DFT results

At the r²SCAN level, Eu2SF2 (P-3m1, trigonal) shows a formation energy of -3.42 eV/atom.

At the PBE level, Ni2NbSn (Fm-3m) shows a formation energy of -0.20 eV/atom.

According to PBE, TiSb2 (I4/mcm) has a formation energy of -0.39 eV/atom.

According to r2SCAN+rVV10, RbAgBr2 (Cmcm, orthorhombic) has a formation energy of -1.21 eV/atom.

According to r²SCAN, Ba2Cu2Hg (R-3m) has a formation energy of -0.18 eV/atom.

At the PBEsol level, Ti3Ni15Ru5P6 (Cm, monoclinic) shows a formation energy of -0.58 eV/atom.

According to r2SCAN+rVV10, K3PdF5 (Pnma, orthorhombic) has a formation energy of -2.52 eV/atom.

At the r²SCAN level, Ac2C2Te (C2/m) shows a formation energy of -0.93 eV/atom.

At the r²SCAN level, Na5CuOTe2 (P4mm, tetragonal) shows a formation energy of -0.96 eV/atom.

According to r²SCAN, half-Heusler TiRhSn has a formation energy of -0.63 eV/atom.

According to r²SCAN, LiCu2P (Cmcm, orthorhombic) has a formation energy of -0.35 eV/atom.

According to r²SCAN, La4OsI5 (C2/m) has a formation energy of -1.39 eV/atom.

According to PBE, La2Mg2Ir3Si3 (P-4m2) has a formation energy of -0.56 eV/atom.

According to r2SCAN+rVV10, Cs2AgPdI5 (P4/mmm, tetragonal) has a formation energy of -0.93 eV/atom.

When Mg3Bi2 (P-3m1) is measured, the formation enthalpy is -155 kJ/mol (La2O3 type (D5_2), 298 K). At the r2SCAN+rVV10 level, α-Mg3Bi2 (P-3m1) shows a formation energy of -0.31 eV/atom.

At the r²SCAN level, MoTe2O7 (P2_1/c, monoclinic) shows a formation energy of -1.47 eV/atom.

According to PBE, La4SbO4I (Cmmm) has a formation energy of -2.84 eV/atom.

According to PW91, HfNb2CN2 (P-3m1) has a formation energy of -1.17 eV/atom.

At the PBE level, ThMn2Ni2Cu (P6/mmm, hexagonal) shows a formation energy of -0.14 eV/atom.

According to r²SCAN, SnN3 (R-3m) has a formation energy of 0.91 eV/atom.

At the PBE level, Hf2CO (P-3m1, trigonal) shows a formation energy of -1.68 eV/atom.

At the r²SCAN level, OsBP5 (Pc, monoclinic) shows a formation energy of -0.39 eV/atom.

At the PET-OMAD-S (machine-learned potential) level, Sc2AlN3 (P-3m1, trigonal) shows a formation energy of -1.71 eV/atom.

At the r²SCAN level, Na3Y(BO3)2 (P2_1/c, monoclinic) shows a formation energy of -2.69 eV/atom.